Simulation summary

ZnVNb6 in I4/mmm by r²SCAN => per-atom electron population of the occupied Nb(4d) states 4.3, occupied Nb 4d band centre relative to EF -1.84 eV, per-atom electron population of the occupied V(3d) states 3.8, occupied V 3d band centre relative to EF -1.41 eV, per-atom electron population of the occupied Zn(3d) states 9.9, occupied Zn 3d band centre relative to EF -7.22 eV
Cu4AuAl in C2/m by r²SCAN => per-atom electron population of the occupied Cu(3d) states 9.8, occupied Cu 3d band centre relative to EF -3.13 eV, per-atom electron population of the occupied Au(5d) states 9.7, occupied Au 5d band centre relative to EF -5.55 eV, per-atom electron population of the occupied Al(3p) states 2.8, occupied Al 3p band centre relative to EF -4.14 eV
ReSm2O5 in P4/n by r²SCAN => per-atom electron population of the occupied Sm(5d) states 1.2, centre of gravity of the occupied Sm 5d states with respect to the top of the valence band -3.85 eV, per-atom electron population of the occupied Re(5d) states 4.6, centre of gravity of the occupied Re 5d states with respect to the top of the valence band -4.57 eV, per-atom electron population of the occupied O(2p) states 4.9, centre of gravity of the occupied O 2p states with respect to the top of the valence band -3.49 eV
Ni4RhGa5 in P4/mmm by r²SCAN => per-atom electron population of the occupied Ga(4p) states 2.3, occupied Ga 4p band centre relative to EF -4.81 eV
In5Ni2Ti4 in P2/m by r²SCAN => per-atom electron population of the occupied In(5p) states 2.3, occupied In 5p band centre relative to EF -3.26 eV
Sc2Ba3H2O5 in I4/mmm by r²SCAN => per-atom electron population of the occupied H(1s) states 1.6, centre of gravity of the occupied H 1s states with respect to the top of the valence band -0.98 eV
InNi2La5 in I4/mcm by r²SCAN => per-atom electron population of the occupied In(5s) states 1.2, occupied In 5s band centre relative to EF -5.40 eV, per-atom electron population of the occupied In(5p) states 2.2, occupied In 5p band centre relative to EF -1.21 eV
Ba2AcRhO6 in C2/m by r²SCAN => per-atom electron population of the occupied Ba(5p) states 5.8, occupied Ba 5p band centre relative to EF -11.90 eV, per-atom electron population of the occupied Rh(4d) states 6.6, occupied Rh 4d band centre relative to EF -4.27 eV, per-atom electron population of the occupied Ac(6d) states 1.3, occupied Ac 6d band centre relative to EF -3.10 eV